First-principles data

Fr2RbCoF6 (Immm) | r²SCAN+U | m*_DOS (electrons): 19 mₑ | effective density of states for electrons at T = 300 K: 2.1e+21 cm⁻³ | ΔE to next CB (same spin): 0.19 eV | effective hole mass: 11 mₑ | density of states effective mass of holes: 8.8 mₑ | N_V (300 K): 6.6e+20 cm⁻³
InZnLuY (I4/mmm, no. 139) | rev-vdW-DF2 | computed E_g: 0.00 eV